Computed values

| Compound | Symmetry | Functional | Reflectance (450 nm) [%] | Reflectance (550 nm) [%] | Reflectance (633 nm) [%] | Reflectance (650 nm) [%] |
|---|---|---|---|---|---|---|
| Ca2Ni4AlP3 | P-4m2 | r²SCAN | 35 | 44 | 52 | 52 |
| AuCu2Si | Pmmm | r²SCAN | 61 | 70 | 72 | 73 |
| Sr2MgAg3Ge4 | P-4m2 | r²SCAN | 37 | 36 | 53 | 57 |
| W5Nb3 | Im-3m | r²SCAN | 53 | 54 | 60 | 61 |
| Hf2ScAs3 | C2/m | r²SCAN | 41 | 36 | 36 | 37 |
| SnHfPd2 | Pmmn | r²SCAN | 47 | 47 | 51 | 51 |
| Al3Pt2Ba | Cmcm | r²SCAN | 46 | 51 | 53 | 53 |
| PtNi2Sb | P4/mmm | r²SCAN | 51 | 60 | 64 | 65 |
| AlGa3Ir2Sc2 | Cm | r²SCAN | 45 | 52 | 56 | 57 |
| Al5Ir | I4/mcm | r²SCAN | 51 | 53 | 52 | 52 |
| CuTe2 | P-3m1 | r2SCAN+rVV10 | 80 | 84 | 85 | 86 |
| Ta3CrSr4O12 | Im-3m | r2SCAN+U | 9 | 6 | 2 | 1 |
| RuMgGe2 | Cmcm | r²SCAN | 47 | 48 | 47 | 46 |
| NiY4S3 | P2/c | r²SCAN | 28 | 34 | 35 | 35 |
| PdMg2Si2 | P4/mbm | r²SCAN | 53 | 52 | 50 | 50 |
| Ta3Sb | P4/mmm | r²SCAN | 50 | 54 | 56 | 56 |
| PdY6As2Se3 | C2/m | r²SCAN | 26 | 23 | 23 | 25 |
| Rh3Ru3V2 | Pmmm | r²SCAN | 75 | 74 | 71 | 70 |
| Ga2ZnCuBa | I-4m2 | r²SCAN | 51 | 49 | 57 | 58 |
| VNb6Ti | Cmmm | r²SCAN | 53 | 55 | 58 | 59 |
| Pd4Y3As4 | Immm | r²SCAN | 41 | 47 | 41 | 41 |
| Ca4SbAs2 | I-42d | r2SCAN+rVV10 | 37 | 27 | 18 | 17 |
| LaZn2Al5 | Immm | r²SCAN | 69 | 66 | 65 | 65 |
| Pt5RhSc4 | C2/m | r²SCAN | 45 | 52 | 54 | 54 |